| Crystal | Symmetry | Theory | Result |
|---|---|---|---|
| trigonal Cd3S2Se4Zn3 | P3m1 | LDA | volume of the conventional unit cell 282.2 Å³; number of atoms in the cell 12 |
| orthorhombic Cu2HgS2SnTe2 | Fmm2 | MACE-MPA-0 (machine-learned potential) | volume of the conventional unit cell (Z = 4) 846.0 Å³ |
| tetragonal PtTeTh | P4/nmm | r2SCAN+rVV10 | volume of the conventional unit cell (Z = 2) 156.5 Å³ |
| chalcopyrite BeCN2 | - | HSEsol | volume of the conventional unit cell 95.20 Å³; number of atoms in the cell 16 |
| orthorhombic Co4ScSi4Zr | Cmmm | vdW-DF | volume of the conventional unit cell 283.8 Å³; number of atoms in the cell 20 |
| CuPt-type In0.5Ga0.5P | - | HSEsol | volume of the conventional unit cell (hexagonal axes, 12 atoms) 269.2 Å³ |
| rhombohedral Pd4W | R-3m | HISS | volume of the conventional unit cell (hexagonal axes, Z = 3) 224.5 Å³ |
| tetragonal AuBe12 | I4/mmm | r2SCAN | volume of the conventional unit cell (Z = 2) 228.3 Å³ |
| Ni2Pd4CuZn | I4/mmm | r2SCAN | volume of the conventional unit cell (Z = 2) 212.5 Å³ |
| rhombohedral Na2NiO6Te | R-3 | r2SCAN+rVV10 | volume of the conventional unit cell (hexagonal axes) 690.0 Å³; number of atoms in the cell 60 |
| barytocalcite BaC2CaO6 | - | PBEsol | volume of the conventional unit cell 262.7 Å³; number of formula units Z 2; volume per atom 13.13 Å³ |
| monoclinic ordered W0.2Mo0.8 | C2/m | r2SCAN | volume of the conventional unit cell 157.0 Å³; number of atoms in the cell 10; volume per atom 15.70 Å³ |
| monoclinic CaHfSb3Zn | P2_1/m | r2SCAN+rVV10 | volume of the conventional unit cell (12 atoms) 314.2 Å³ |
| monoclinic B2EuF2O3 | P2_1 | r2SCAN | volume of the conventional unit cell (Z = 2) 187.2 Å³; volume per atom 11.70 Å³ |
| orthorhombic Hg4MgSe2Te3 | Imm2 | PET-OMat-S (machine-learned potential) | volume of the conventional unit cell 673.9 Å³; number of atoms in the cell 20; volume per atom 33.70 Å³ |
| tetragonal Ge2MgRu2 | I4/mmm | r2SCAN | volume of the conventional unit cell 169.4 Å³; number of atoms in the cell 10 |
| MgZnO2 | P3m1 | MACE-MPA-0+D3(BJ) (machine-learned potential) | volume of the conventional unit cell 47.92 Å³; number of atoms in the cell 4 |
| BaCdO2 | P3121 | HSE06 | volume of the conventional unit cell (12 atoms) 236.8 Å³ |
| C28H12F4N4O2S2 | P-1 | r2SCAN+D4 | volume of the conventional unit cell 573.7 Å³; number of atoms in the cell 52; volume per atom 11.03 Å³ |
| o-PSi | - | r2SCAN+D3 | volume of the conventional unit cell (Z = 24) 985.0 Å³ |
| LaBiAl2O6 | Fm-3m | PBEsol | volume of the conventional unit cell (40 atoms) 426.2 Å³ |
| tetragonal Pd4RhZn5 | P4/mmm | PET-MAD-S 1.6 (machine-learned potential) | volume of the conventional unit cell (10 atoms) 138.0 Å³ |
| L10 MnIr | P4/mmm | r2SCAN | volume of the conventional unit cell 27.10 Å³; number of atoms in the cell 2; volume per atom 13.55 Å³ |
| cubic GeTe | Fm-3m | PBE | volume of the conventional unit cell 215.9 Å³; number of formula units Z 4; volume per atom 26.99 Å³ |
| tetragonal BaBr4STl4 | I4/m | r2SCAN | volume of the conventional unit cell (20 atoms) 736.6 Å³ |
| monoclinic Si2Y2Zn | C2/m | r2SCAN | volume of the conventional unit cell (Z = 4) 409.2 Å³ |
| CdTa2O6 | Pbcn | r2SCAN | volume of the conventional unit cell (36 atoms) 448.6 Å³; volume per atom 12.46 Å³ |
| hexagonal GaGeLi | P6_3mc | CHGNet 0.3.0 (machine-learned potential) | volume of the conventional unit cell 110.2 Å³; number of atoms in the cell 6; volume per atom 18.37 Å³ |
| orthorhombic As4In5P | Imm2 | PBEsol | volume of the conventional unit cell 552.2 Å³; number of formula units Z 2; volume per atom 27.61 Å³ |
| orthorhombic FeIn2La | Cmcm | r2SCAN | volume of the conventional unit cell (16 atoms) 384.3 Å³ |
| Cu(BF4)F | P21/c | r2SCAN+U+rVV10 | volume of the conventional unit cell (28 atoms) 330.1 Å³ |
| orthorhombic BaCrO4 | Cmcm | PBEsol | volume of the conventional unit cell (24 atoms) 419.9 Å³ |